Calculations on orthorhombic caesium nitrite [#38] with LAK yield a unit cell volume (8 atoms) of 159.6 Å³.
With DFT (PBEsol), we obtain for TiRu2AgAl2 [Cmmm] a unit cell volume of 170.0 Å³ and a number of formula units Z of 2.
Calculations on orthorhombic Sn3Ge3Si4 [#44] with DFT (PBE) yield a unit cell volume (20 atoms) of 514.6 Å³ and a volume per atom of 25.73 Å³.
With DFT (PBE), we obtain for rhombohedral InTaO3 [#155] a unit cell volume (hexagonal axes, 30 atoms) of 457.9 Å³.
With r2SCAN meta-GGA, we obtain for orthorhombic Fe3Ni [#71] a unit cell volume of 92.64 Å³ and a number of atoms in the cell of 8.
Calculations on cubic RbKCa2F6 [#225] with WC yield a unit cell volume of 684.7 Å³ and a number of formula units Z of 4.
With r²SCAN+rVV10, we obtain for rhombohedral K2SnTa6Br18 [#148] a unit cell volume (hexagonal axes) of 2212 Å³ and a number of formula units Z of 3.
Calculations on monoclinic HgMnS2 [#8] with PET-OMat-S (machine-learned potential) (remark: doubtful) yield a unit cell volume of 195.6 Å³, a number of formula units Z of 2 and a volume per atom of 24.44 Å³.
With DFT (PBEsol), we obtain for tetragonal Ti3CuAl2 [#123] a unit cell volume of 90.34 Å³, a number of formula units Z of 1 and a volume per atom of 15.06 Å³.
With r2SCAN meta-GGA, we obtain for orthorhombic Ca3Rh4Ge4 [#71] a unit cell volume of 428.8 Å³ and a number of atoms in the cell of 22.
With r2SCAN meta-GGA, we obtain for rhombohedral TiCo3 [#166] (remark: doubtful) a unit cell volume (hexagonal axes) of 418.1 Å³ and a number of atoms in the cell of 36.
With HSE06+D3, we obtain for orthorhombic RbErHgTe3 [#63] a unit cell volume (24 atoms) of 777.8 Å³ and a volume per atom of 32.41 Å³.